First-principles data

## Mg2ZnC3N6 (C2/m)
MACE-MPA-0 (machine-learned potential) results
volume of the conventional unit cell (24 atoms): 274.0 Å³
volume per atom: 11.42 Å³

## Ag₂CuAsSe₄ (Aem2, no. 39)
PET-MAD-S 1.6 (machine-learned potential) results
volume of the conventional unit cell: 778.1 Å³
number of formula units Z: 4

## C16H18CuO10 (P-1)
r2SCAN+rVV10 results
volume of the conventional unit cell (Z = 1): 405.9 Å³

## CoSn₄ (P3₁21, no. 152)
r²SCAN results
volume of the conventional unit cell: 333.4 Å³
number of atoms in the cell: 15

## Cd3HgTe4 (Cm)
GGA-PBEsol results
volume of the conventional unit cell: 544.7 Å³
number of atoms in the cell: 16
volume per atom: 34.04 Å³

## C₂H₂N₂S (Pnma, no. 62)
r2SCAN+rVV10 results
volume of the conventional unit cell (Z = 4): 386.6 Å³
volume per atom: 13.81 Å³

## SrPbY4O8 (Amm2)
GGA-PBE results
volume of the conventional unit cell (Z = 2): 430.4 Å³

## K₃Ca₂OsO₆ (C2/m, no. 12)
r²SCAN results
volume of the conventional unit cell (Z = 2): 352.8 Å³